Al1 Ba4 Ge3 in Pmm2 | r2SCAN | electrons per atom (filled shells, Ba 5p): 6.0 | band centre from the Fermi level (filled shells, Ba 5p): -14.14 eV | electrons per atom (filled shells, Al 3p): 2.6 | band centre from the Fermi level (filled shells, Al 3p): -1.93 eV | electrons per atom (filled shells, Ge 4s): 1.6 | band centre from the Fermi level (filled shells, Ge 4s): -8.05 eV
Cm(HF)(BF4)2F in P2_1/m | r2SCAN | electrons per atom (filled shells, Cm 6d): 0.9 | band centre from the valence band top (filled shells, Cm 6d): -4.37 eV | electrons per atom (filled shells, Cm 5f): 7.1 | band centre from the valence band top (filled shells, Cm 5f): -0.17 eV | electrons per atom (filled shells, B 2p): 0.8 | band centre from the valence band top (filled shells, B 2p): -6.15 eV